Calculated properties

amorphous Zr58Ta36Ti6 oxide / r2SCAN+rVV10 (remark: a learned potential made the glass) / harmonic c_V at 500 K 0.453 kJ/(kg K) / harmonic c_V at 600 K 0.468 kJ/(kg K)
melt-quenched amorphous B-Si-O-N (cation ratio B:Si = 50:50, N/(N+O) = 0.05) / r2SCAN+rVV10 (remark: a learned potential made the glass) / harmonic c_V at 100 K 0.296 kJ/(kg K) / harmonic c_V at 150 K 0.446 kJ/(kg K) / harmonic c_V at 200 K 0.578 kJ/(kg K) / harmonic c_V at 250 K 0.694 kJ/(kg K) / harmonic c_V at room temperature 0.794 kJ/(kg K) / harmonic c_V at 400 K 0.956 kJ/(kg K)
glassy 66SiO2–25TiO2–9SrO (mol%) / r2SCAN+rVV10 (remark: a learned potential made the glass) / harmonic c_V at 100 K 0.259 kJ/(kg K) / harmonic c_V at 150 K 0.395 kJ/(kg K) / harmonic c_V at 200 K 0.506 kJ/(kg K) / harmonic c_V at 250 K 0.598 kJ/(kg K) / harmonic c_V at room temperature 0.673 kJ/(kg K) / harmonic c_V at 400 K 0.784 kJ/(kg K)
non-crystalline Ni51Cu30P19 / r2SCAN (remark: a learned potential made the glass) / harmonic c_V at 500 K 0.439 kJ/(kg K) / harmonic c_V at 600 K 0.444 kJ/(kg K)
glassy Ge27Se50S23 / r2SCAN+rVV10 (remark: a learned potential made the glass) / harmonic c_V at 500 K 0.364 kJ/(kg K) / harmonic c_V at 600 K 0.367 kJ/(kg K)
glassy Hf16.67Si16.67O66.67 / r2SCAN+rVV10 (remark: a learned potential made the glass) / harmonic c_V at 100 K 0.151 kJ/(kg K) / harmonic c_V at 150 K 0.225 kJ/(kg K) / harmonic c_V at 200 K 0.285 kJ/(kg K) / harmonic c_V at 250 K 0.334 kJ/(kg K) / harmonic c_V at room temperature 0.372 kJ/(kg K) / harmonic c_V at 400 K 0.427 kJ/(kg K)
amorphous Co57P16Nb15B12 / r2SCAN (remark: a learned potential made the glass) / harmonic c_V at 500 K 0.439 kJ/(kg K) / harmonic c_V at 600 K 0.446 kJ/(kg K)
non-crystalline Co83Zr10Ta7 / r2SCAN (remark: a learned potential made the glass; some cells are partly ordered) / harmonic c_V at 100 K 0.207 kJ/(kg K) / harmonic c_V at 150 K 0.271 kJ/(kg K) / harmonic c_V at 200 K 0.302 kJ/(kg K) / harmonic c_V at 250 K 0.319 kJ/(kg K) / harmonic c_V at room temperature 0.328 kJ/(kg K) / harmonic c_V at 400 K 0.339 kJ/(kg K)
glassy 45.5SiO2–19.8Al2O3–34.7HfO2 (mol%) / r2SCAN+rVV10 (remark: a learned potential made the glass) / harmonic c_V at 100 K 0.166 kJ/(kg K) / harmonic c_V at 150 K 0.262 kJ/(kg K) / harmonic c_V at 200 K 0.342 kJ/(kg K) / harmonic c_V at 250 K 0.408 kJ/(kg K) / harmonic c_V at room temperature 0.460 kJ/(kg K) / harmonic c_V at 400 K 0.534 kJ/(kg K)
glassy Si0.87Al0.13O0.337N1.066 / r2SCAN+rVV10 (remark: a learned potential made the glass) / harmonic c_V at 500 K 0.962 kJ/(kg K) / harmonic c_V at 600 K 1.03 kJ/(kg K)
amorphous Zr51Y49 / r2SCAN (remark: a learned potential made the glass; some cells are partly ordered) / harmonic c_V at 100 K 0.218 kJ/(kg K) / harmonic c_V at 150 K 0.247 kJ/(kg K) / harmonic c_V at 200 K 0.260 kJ/(kg K) / harmonic c_V at 250 K 0.266 kJ/(kg K) / harmonic c_V at room temperature 0.269 kJ/(kg K) / harmonic c_V at 400 K 0.272 kJ/(kg K)
glassy Ge37Te30S19Se14 / r2SCAN+rVV10 (remark: a learned potential made the glass) / harmonic c_V at 100 K 0.205 kJ/(kg K) / harmonic c_V at 150 K 0.245 kJ/(kg K) / harmonic c_V at 200 K 0.266 kJ/(kg K) / harmonic c_V at 250 K 0.278 kJ/(kg K) / harmonic c_V at room temperature 0.285 kJ/(kg K) / harmonic c_V at 400 K 0.292 kJ/(kg K)
glassy Si93N7 (mass density 2.264 g cm⁻³) / r2SCAN+rVV10 (remark: a learned potential made the glass) / harmonic c_V at 100 K 0.289 kJ/(kg K) / harmonic c_V at 150 K 0.459 kJ/(kg K) / harmonic c_V at 200 K 0.584 kJ/(kg K) / harmonic c_V at 250 K 0.670 kJ/(kg K) / harmonic c_V at room temperature 0.729 kJ/(kg K) / harmonic c_V at 400 K 0.800 kJ/(kg K)
glassy 47.9MgO–22.7Al2O3–29.4HfO2 (mol%) / r2SCAN+rVV10 (remark: a learned potential made the glass) / harmonic c_V at 500 K 0.618 kJ/(kg K) / harmonic c_V at 600 K 0.644 kJ/(kg K)
amorphous C54Si46 at 2.310 g/cm³ / r2SCAN+rVV10 (remark: a learned potential made the glass) / harmonic c_V at 500 K 1.04 kJ/(kg K) / harmonic c_V at 600 K 1.11 kJ/(kg K)
amorphous W70N30 / r2SCAN (remark: a learned potential made the glass) / harmonic c_V at 500 K 0.175 kJ/(kg K) / harmonic c_V at 600 K 0.179 kJ/(kg K)